Computed values

We ran DFT (LDA) on ordered Hf0.5Ti0.5O2 [P-42_1m] and found that its unit cell volume (12 atoms) is 131.6 Å³. We ran MACE-MPA-0 (machine-learned potential) on Al2 La1 O6 Sc1 [P4/mmm] and found that its volume of the conventional unit cell (10 atoms) is 103.7 Å³. We ran SevenNet-l3i5+D3(BJ) (machine-learned potential) on ordered BeS0.2Se0.8 [R3m] and found that its unit cell volume (hexagonal axes, 30 atoms) is 484.9 Å³. We ran DFT-r2SCAN on Ga2 Si4 Sr3 [C2/m] and found that its unit cell volume is 423.7 Å³, its number of formula units Z is 2 and its volume per atom is 23.54 Å³. We ran r²SCAN+rVV10 on Bi1 Cl3 F2 Rb2 [P2_1/m] and found that its cell volume is 398.9 Å³ and its number of formula units Z is 2. When ZnAsP [C2] is calculated with DFT-HSE06, the unit cell volume (Z = 4) is 241.8 Å³ and the volume per atom is 20.15 Å³. We ran DFT-PBEsol on O5 Sn1 W1 [Amm2] and found that its unit cell volume (Z = 2) is 195.7 Å³. When Cs4 Cu1 O4 [P-1] is calculated with DFT-r2SCAN, the volume of the conventional unit cell (Z = 2) is 442.8 Å³. We ran DFT-r2SCAN on Cu6 Ga1 Zn2 [C2/m] and found that its unit-cell volume is 220.3 Å³, its number of atoms in the cell is 18 and its volume per atom is 12.24 Å³. When Ca23 Ga1 O32 Sn4 [Cm] is calculated with r²SCANh, the cell volume V is 1720 Å³ and the number of formula units Z is 2. We ran DFT-r2SCAN on Ga1 In1 La1 [P3m1] and found that its unit cell volume (3 atoms) is 80.82 Å³. When Mg3 Rh4 W1 [I4/mmm] is calculated with DFT-r2SCAN, the unit cell volume is 235.4 Å³ and the number of formula units Z is 2.